Task: estimate the r2SCAN result for MoO₇Te₂ (space group P2₁/c, No. 14).
Answer: computed energy band gap 3.16 eV

Q: What does r2SCAN give for Cr₃InMn₂Se₈ (space group R3̄m, No. 166)?
A: The rms displacement of Se along c at 298 K is 0.093 angstrom and the rms displacement of Se perpendicular to c at 298 K is 0.091 angstrom.

Task: estimate the r2SCAN result for ScPtZn2 (space group Pmmn).
Answer: density of states at the Fermi level 0.39 per eV per atom

Task: estimate the r2SCAN with HSE06 band edges result for a substitutional silicon impurity at the gallium site in monoclinic AlGaO₃.
Answer: (0/+) thermodynamic transition level above the valence band edge 5.08 eV and (0/+) thermodynamic transition level below the conduction band edge 0.05 eV

Q: What does HSE06 give for Zr on La's site in La2SiO5 (space group C2/c) (site 8f at 0.15 0.12 0.83)?
A: The (0/+) thermodynamic transition level above the valence band edge is 5.40 eV and the (0/+) thermodynamic transition level below the conduction band edge is 0.89 eV.

Q: What does MACE-MPA-0 (machine-learned potential) give for Fe₃Pd₃Pt₂ (space group R3̄m, No. 166) (remark: not the ground state)?
A: The lowest zone-center optical phonon frequency (negative if imaginary) is 58.51 cm^-1.

Task: estimate the r2SCAN result for ordered Sr₀.₅Ca₀.₅AuGe (space group P3̄m1, No. 164).
Answer: reflectance at a wavelength of 450 nm 53 %, reflectance at a wavelength of 550 nm 46 %, reflectance at a wavelength of 633 nm 55 % and reflectance at a wavelength of 650 nm 56 %

Q: What does SevenNet-l3i5 (machine-learned potential) give for CoH₆Sc (space group R3̄m, No. 166)?
A: The lowest zone-center optical phonon frequency (negative if imaginary) is 113.4 cm^-1.

Task: estimate the r2SCAN+rVV10 result for Br₂NbSe₂ (space group P1̄, No. 2).
Answer: G 15.9 GPa, modulus of elasticity in tension 39.9 GPa, Poisson coefficient 0.26, crystal density 5.23 g/cm^3, hydrostatic bulk modulus 22.4 GPa and universal anisotropy index A^U 4.1

Q: What does HSE06 give for Gd2ZrO5 (space group Pnma)?
A: The computed Eg^dir is 5.43 eV.

Task: estimate the HSE06 result for a substitutional fluorine impurity at the oxygen site in scheelite-type CaO₄W.
Answer: (0/+) thermodynamic transition level above the valence band edge 4.10 eV and (0/+) thermodynamic transition level below the conduction band edge 1.59 eV

Q: What does HSE12 give for CrTi₂ (space group Cmcm, No. 63) (at p = 8 GPa)?
A: The density of electronic states g(E) within roughly 0.2 eV on either side of the Fermi level is 0.721 states/eV per atom.

Q: What does r2SCAN give for WPd2 (space group I4/mmm)?
A: The formation energy from the elements is -0.02 eV atom⁻¹.

Q: What does r2SCAN give for GeO₈Zr₃ (space group I4̄2m, No. 121) (T/K = 300)?
A: The heat-carrier mean free path (median) is 10 nm, the median vg of heat-carrying phonons is 3.6 km s⁻¹ and the τ_median of heat-conducting phonons is 2.7 ps.

Q: What does r2SCAN give for Sc3ZrPt4 (space group I4/mmm)?
A: The C_abs/V of a small sphere in water (400–700 nm) is 30 μm²/μm³ and the C_abs/V of a small sphere in water (700–1350 nm) is 5.7 μm²/μm³.

Q: What does r2SCAN0 give for stibnite S₃Sb₂?
A: The Debye temperature is 192 K.
Experiment gives it a Debye temperature of 310 K (orthorhombic).